DFT results

When Ti2VPtC (space group P4/mmm) is calculated with r²SCAN + spin-orbit coupling, the orbital moment per V atom (M ∥ c) is -0.004 Bohr magnetons and the orbital magnetic moment of vanadium with spins along the a axis is -0.009 Bohr magnetons.
We ran rVV10 on S1 Se1 Te2 Zr2 (space group P3m1) (external pressure of 0.5 GPa) and found that its lowest zone-center optical phonon frequency (negative if imaginary) is 25.96 cm⁻¹.
When fergusonite terbium niobate is calculated with HSE06 (remark: 4f levels left out), the calculated minimum direct band gap is 5.37 eV.
We ran r²SCAN+rVV10 on VPO2F6 (space group P1) and found that its magnetic moment is 0.00 μB per atom.
We ran r²SCAN+U on Mo2 O16 P4 Sr1 (space group P21/c) (600 K) and found that its median mean free path of heat carriers is 4.9 nm, its median speed of heat-carrying phonons is 2.7 km s⁻¹ and its median phonon lifetime (heat-carrying modes) is 1.8 ps.
When Ca2 Mn1 O2 S1 Se1 Zn1 (space group P3m1) is calculated with r²SCAN, the effective mass of electrons is 4.26 m_0.
When nickel cobalt sulfide (space group C2/m) is calculated with PBEsol+DMFT at 600 K with a fixed double counting, the relative DMFT spectral weight of the magnetic ions at the poorer gap edge (taken as 0 for no gap or a gap set by a wide band) is 0.00 %.
We ran r²SCAN on MnRu3Al2 (space group P4/mmm) (remark: not the ground state) and found that its heat of formation is -0.54 eV per atom.
We ran MACE-MPA-0 (machine-learned potential) on Al1 Mo3 Nb3 Pt1 (space group R3) and found that its lowest zone-center optical phonon frequency (negative if imaginary) is 76.15 cm⁻¹.
When Eu3 O16 P4 Y1 (space group Cm) is calculated with r²SCAN, the density-of-states mass of conduction electrons is 19 m_0, the CB effective density of states at 300 K is 2.1e+21 cm⁻³, the splitting between the lowest CB and the next like-spin CB is 0.00 eV, the energy distance to the bottom of the conduction band of opposite spin is 3.83 eV, the mh is 31 m_0 and the effective hole mass for density of states calculations is 18 m_0.
When In4 Pd1 Rh1 Sr2 (space group Amm2) is calculated with r²SCAN, the real part of the relative permittivity at 633 nm is -1.6 and the imaginary part of the dielectric constant at a wavelength of 633 nm is 13.
When Br4 Li1 Tl1 (space group C2/m) is calculated with rev-vdW-DF2, the heat of formation is -1.07 eV per atom.